DFT results

Compound; Space group; Method; Result
lanthanum platinum silicide LaPt₂Si₂; No. 139; GGA-PBEsol; "volume of the unit cell 179.0 Å³; number of atoms in the cell 10; volume per atom 17.90 Å³"
lithium gallium sulfide LiGaS₂; No. 152; r2SCAN+rVV10; "volume of the unit cell (12 atoms) 231.1 Å³; volume per atom 19.26 Å³"
intermetallic AgCdZn₂; No. 31; r2SCAN meta-GGA; "volume of the unit cell (8 atoms) 132.6 Å³; volume per atom 16.58 Å³"
Sn₂GeSi₅; No. 35; DFT-LDA; "volume of the unit cell 364.5 Å³; number of formula units Z 2; volume per atom 22.78 Å³"